Task: estimate the PET-OMAD-S (machine-learned potential) result for In3GaP3As in Cm.
Answer: unit cell volume 394.6 Å³, number of atoms in the cell 16 and volume per atom 24.66 Å³

Q: What does r2SCAN give for Sc6Ir2O in P21/c?
A: The unit cell volume (18 atoms) is 334.4 Å³.

Q: What does r2SCAN give for AlAs$_3$GaIn in Cm, monoclinic?
A: The unit cell volume is 294.6 Å³ and the number of atoms in the cell is 12.

Q: What does rigid-ion Morse (force field) give for delafossite ScCuO2 in R-3m?
A: The unit cell volume (hexagonal axes, Z = 3) is 152.7 Å³ and the volume per atom is 12.72 Å³.